Simulation summary

boron nitride (#42), applied [001]–[010] shear of +1.8% | GFN1-xTB (tight binding) | lowest optical phonon frequency at Γ (imaginary shown as negative) 635.9 cm⁻¹
Li2Cd3O4 (C2/m), (001) surface | the study of adsorption in HSE06+D4 (starting from r2SCAN's structures) (remark: at this coverage) | adsorption energy of hydrogen from HSE06 with the D4 dispersion correction -0.10 eV
MnSn<sub>2</sub>SbO<sub>8</sub> (#65) | r2SCAN+U | spacing between the uppermost valence band and the next one of like spin 1.06 eV
P-62m SrAs(10-10) on Amm2 BaTiO3(100) | r2SCAN+rVV10 with HSE06 band edges | band offset VBM(SrAs) − VBM(BaTiO<sub>3</sub>) 3.33 eV | band offset CBM(SrAs) − CBM(BaTiO<sub>3</sub>) 0.389 eV
C<sub>10</sub>H<sub>10</sub>MnN<sub>8</sub>O<sub>6</sub> (#2) | HSE06 hybrid DFT | calculated minimum vertical gap between the valence and conduction bands 4.35 eV
BaSrGeS4 (P21/m) | r2SCAN and r2SCAN+rVV10 (remark: has imaginary modes) | ion-clamped dielectric constant 4.63 | index of refraction (n) 2.15 | refractive index anisotropy (Δn) 0.032 | R (below E<sub>g</sub>) 0.133 | electronic contribution to the polarizability 24.0 Å³ per formula unit | maximum polar-mode LO frequency ω<sub>LO</sub> 439 cm⁻¹
AgCoCl<sub>4</sub> (#13) | r2SCAN+U+rVV10 shifted to the HSE06 gap | refractive index along the b axis at 589 nm 1.86 | n (λ = 589 nm, E at 46° to c) 1.93 | refractive index n at 28° from [100] (λ = 589 nm) 2.44
BaGa<sub>2</sub>SiSe<sub>6</sub> (#1) | r2SCAN, Reuss's bound at 300 K | Reuss bulk modulus K<sub>R</sub> at room temperature (r2SCAN) 27.6 GPa
CaNi<sub>2</sub>In<sub>9</sub> (#191) | r2SCAN meta-GGA | principal EFG component V<sub>zz</sub> at the Ca site -0.30 ×10²¹ V/m² | EFG asymmetry parameter η at the Ca site 0.00 | magnitude of C<sub>Q</sub>(Ca) 0.299 MHz | highest-frequency Ca NQR line 0.064 MHz | principal EFG component V<sub>zz</sub> at the Ni site -1.01 ×10²¹ V/m² | EFG asymmetry parameter η at the Ni site 0.00
Mg<sub>2</sub>Pt<sub>2</sub>In (#71) | r2SCAN meta-GGA (remark: metallic, and in good metals electrons carry most of the heat) | K/G 2.64 | longitudinal speed of sound 4.04 km s⁻¹ | transverse sound velocity 2.03 km s⁻¹ | mean acoustic wave velocity 2.27 km s⁻¹ | Debye temperature (Θ<sub>D</sub>) 256 K | minimum lattice contribution to the thermal conductivity 0.65 W m⁻¹ K⁻¹
C<sub>10</sub>H<sub>6</sub>ClNO (#14) | r2SCAN+rVV10 shifted to the HSE06 gap | RI (long-wavelength limit) 1.97 | ion-clamped dielectric constant 3.86 | optical constant n at 589 nm 2.08 | optical birefringence (λ → ∞) 0.610 | birefringence at 589 nm 0.759 | ν<sub>d</sub> 10
FeB-type thorium monosilicide | r2SCAN meta-GGA | 450 nm reflectance 49 % | 550 nm reflectance 57 % | 633 nm reflectance 57 % | 650 nm reflectance 58 %
Y2MgCu3 (P-3m1) | r2SCAN meta-GGA | principal EFG component V<sub>zz</sub> at the Mg site -0.09 ×10²¹ V/m² | EFG asymmetry parameter η at the Mg site 0.00 | magnitude of C<sub>Q</sub>(Mg) 0.424 MHz | highest-frequency Mg NQR line 0.127 MHz
CaMg<sub>6</sub>ZnO<sub>8</sub> (#123) | r2SCAN meta-GGA | magnitude of C<sub>Q</sub>(Zn) 16.8 MHz | highest-frequency Zn NQR line 5.03 MHz
CH<sub>4</sub>NaO<sub>7</sub>P<sub>2</sub>Sm (#14) | r2SCAN+rVV10 | elastic constant C<sub>11</sub> 136 GPa | elastic constant C<sub>12</sub> 24.7 GPa | elastic constant C<sub>13</sub> 53.1 GPa | elastic constant C<sub>22</sub> 94.3 GPa | elastic constant C<sub>23</sub> 32.2 GPa | elastic constant C<sub>33</sub> 141 GPa
Sc3Cu3Zn8 (Immm) | r2SCAN meta-GGA | mean Bader atomic volume of scandium 11.9 Å³ | mean Bader atomic volume of copper 14.4 Å³ | mean Bader atomic volume of zinc 17.1 Å³